Computed values

| Compound | Space group | Theory | Remark | Result |
|---|---|---|---|---|
| NiCu2O3 | No. 2 | r2SCAN meta-GGA | - | magnetic moment 0.00 μB per formula unit |
| EuIr2Si2 | I4/mmm | B3LYP | - | magnetic moment 6.94 μB per formula unit |
| Co3Pt2Fe3 | No. 115 | revPBE | another spin order may be lower | net magnetic moment 14.18 μB per formula unit |
| ReCoO4 | No. 71 | r2SCAN+U+rVV10 | - | total spin moment per formula unit 0.00 μB |
| Cu2CoLa8 | No. 12 | r2SCAN meta-GGA | - | total magnetic moment 1.11 μB/formula unit |
| VMgF6 | No. 12 | HSE06 hybrid DFT | - | net moment 1.00 μB/formula unit |
| CsBaRh4Ge4 | P4/mmm | r2SCAN meta-GGA | - | magnetic moment per formula unit 0.00 μB |
| Sc2SiCl2 | R-3m | r2SCAN+D4 | - | total spin moment 0.00 μB per formula unit |